Q: What does r²SCAN+rVV10 give for Y3GeTe2 (C2/m, No. 12)?
A: The average Bader charge of Y is 1.71 e, the average Bader charge of Ge is -2.20 e and the average Bader charge of Te is -1.46 e.

Q: What does G0W0 from r²SCAN give for BaSiO3 (P21/c, No. 14)?
A: The bandgap calculated with G0W0 is 7.65 eV.

Q: What does r2SCAN meta-GGA give for La4CuSi3 (Pmm2, No. 25)?
A: The plasma energy is 1.92 eV, the √⟨v_F²⟩ is 2.40 ×10⁵ m/s, the figure of merit ρ_0λ is 36.0 ×10⁻¹⁶ Ω m², the lowest plasma frequency ω_p is 1.13 eV, the ω_p,max is 2.66 eV and the ρ_0λ along the best axis is 20.5 ×10⁻¹⁶ Ω m².

Q: What does r2SCAN meta-GGA give for Heusler Co2ZrSn (Fm-3m, No. 225)?
A: The mass per unit volume is 8.87 g/cm³, the energy above the lowest-energy combination of other phases is -39 meV/atom, the cohesive energy is 5.00 eV per atom and the Fermi-level density of states is 0.19 per eV per atom.
Measurements on it find a density of 8.99 g/cm³ (AlCu2Mn type, X-ray density).

Q: What does r2SCAN meta-GGA give for Ni2Pd4Cu (P1, No. 1)?
A: The calculated band gap is 0.00 eV.

Task: estimate the MACE-MPA-0 (machine-learned potential) result for MgAlGaSnAs4 (I-4, No. 82) (under 2 GPa).
Answer: lowest optical-branch frequency at the BZ center (negative for an imaginary mode) 68.95 cm^-1

Task: estimate the r²SCAN+rVV10 result for a BaGa4(112) slab (I4/mmm, No. 139).
Answer: γ_surf 0.87 J/m²

Task: estimate the r²SCAN+U result for Y2MnSnO6 (R3).
Answer: elastic stiffness constant C15 -1.0 GPa

Q: What does r²SCAN+U give for MoO3 (P63cm)?
A: The net spin moment is 0.00 μB per atom.

Task: estimate the r²SCAN+rVV10 result for Ba2TiAs3 (Cmcm, No. 63).
Answer: shortest Ti–As distance 2.42 angstrom and shortest Ba–As distance 3.31 angstrom

Task: estimate the r2SCAN meta-GGA result for CaCu2Al2 (I4/mmm).
Answer: imaginary dielectric function ε_2 (interband only) at 3 eV 6.8 and imaginary dielectric function ε_2 (interband only) at 5 eV 4.9

Q: What does r2SCAN meta-GGA give for BaZn2Ge2 (I4/mmm, No. 139)?
A: The germanium 4p occupation number per atom is 3.4 and the band center ε_4p − E_F of occupied Ge states is -2.60 eV.